Calculated properties

compound  symmetry  functional  result
La3C2Br3  C2221  r2SCAN+rVV10  interband ε2 (0.5 eV) 4.5; interband ε2 (0.75 eV) 5.9; interband ε2 (1 eV) 8.6; interband ε2 (1.25 eV) 8.7; interband ε2 (1.5 eV) 7.5; interband ε2 (2 eV) 8.0
Y$_4$PdS$_3$  Cmmm  r2SCAN  interband ε2 (0.5 eV) 41; interband ε2 (0.75 eV) 33; interband ε2 (1 eV) 25; interband ε2 (1.25 eV) 17; interband ε2 (1.5 eV) 11; interband ε2 (2 eV) 9.1
La6PtAu5  Immm  r2SCAN  interband ε2 (3 eV) 5.8; interband ε2 (5 eV) 11
PtAu$_{15}$  P-6m2  r2SCAN  interband ε2 (0.5 eV) 44; interband ε2 (0.75 eV) 16; interband ε2 (1 eV) 10; interband ε2 (1.25 eV) 8.9; interband ε2 (1.5 eV) 9.1; interband ε2 (2 eV) 7.2